Computed values

1. MoAlF6 [Fm-3m]: r2SCAN (remark: doubtful) effective mass of electrons 1.15 m_0
2. rhombohedral MgGa2Se4 [R-3m, No. 166]: r²SCAN+rVV10 effective mass of electrons 0.14 m_0
3. C12H16Cl2MnN2O3 [P-1]: r²SCAN+rVV10 effective mass of electrons 11.00 m_0
4. tetragonal La4YN5 [I4, No. 79]: r2SCAN effective mass of electrons 0.29 m_0
5. triclinic Y6RhBr10 [P-1, No. 2]: r²SCAN+rVV10 effective mass of electrons 7.80 m_0
6. monoclinic SrCrO(AsO4) [C2/c, No. 15]: r²SCAN+U effective mass of electrons 2.00 m_0
7. tetragonal Mg2CuGaSe4 [I-42m, No. 121]: r2SCAN effective mass of electrons 0.17 m_0
8. monoclinic Rb3NaPbO4 [P2_1/c, No. 14]: r2SCAN effective mass of electrons 0.50 m_0
9. tetragonal Mg2CuScS4 [I-42m, No. 121]: PBEsol (remark: doubtful) effective mass of electrons 0.94 m_0
10. rhombohedral LiBePO4 [R3, No. 146]: r2SCAN effective mass of electrons 0.59 m_0
11. double perovskite Sr2NiTeO6 [C2/m]: r²SCAN+U effective mass of electrons 0.41 m_0
12. orthorhombic YAg2F5 [Pnma, No. 62]: r2SCAN effective mass of electrons 0.52 m_0